Simulation summary

crystal  symmetry  case  method  result
H3TeSBr3  P1  -  r2SCAN+rVV10  E above hull 57 meV/atom; cohesive energy per atom 2.36 eV per atom; density ρ 3.60 g/cc; formation energy with SOC -0.227 eV per atom
Tl2U2ZrSe6  C2/m  -  r2SCAN+rVV10  n(Zr 4d) per atom summed over filled states 2.7; n(Se 4p) per atom summed over filled states 4.5; Se 4p-band center vs. E_F (occupied states) -3.51 eV
Ta2VRu  P4/mmm  -  r2SCAN meta-GGA  maximum ρλ over the transport axes 11.9 ×10⁻¹⁶ Ω m²
NaSm3SiS7  P63  (10-10) face, top layer S, then S and Sm  r2SCAN meta-GGA  outward displacement of the outermost S atoms relative to the slab centre 0.00 angstrom
Sr4CoNi3Ga8  Cm  -  DFT (PBEsol)  atomic volume 19 A^3/atom
TiAg3Zn12  P4/mmm  -  r2SCAN meta-GGA  Fermi-level DOS projected onto Ti 3d orbitals (per eV per Ti atom) 1.44; Fermi-level DOS projected onto Ag 4d orbitals (per eV per Ag atom) 0.037; Fermi-level DOS projected onto Zn 3d orbitals (per eV per Zn atom) 0.007
Y3Sc3NiTe2  P-62m  -  r2SCAN meta-GGA  modulus of hydrostatic compression 68.3 GPa
CaAl2Si2  P-3m1  -  r2SCAN meta-GGA  thermal pressure coefficient along the a axis at 300 K 2.0 MPa/K; b-axis thermal pressure coefficient at 300 K 2.0 MPa/K; thermal pressure slope ∂P_th/∂T along c at 300 K 2.1 MPa/K
Y2NiIrGa4  Amm2  -  r2SCAN meta-GGA  bulk modulus B 106 GPa
BiNbO4  Cc  -  r2SCANh, of the electrons alone, at long wavelengths  birefringence δ 0.077; refraction index 2.315
CrMoO5  P-1  -  r2SCAN+U  atomic volume 14 A^3/atom
CrxZr1−xN (x = 0.5)  Fm-3m  configurationally random alloy  r2SCAN meta-GGA  average Cr–N bond length 2.17 angstrom; average Zr–N bond length 2.24 angstrom